Calculated properties

* non-crystalline As11Se61Te28: r2SCAN+rVV10 (remark: a learned potential made the glass) mean Born charge (As) 1.79 e, mean Born charge (Se) -0.85 e, mean Born charge (Te) 1.13 e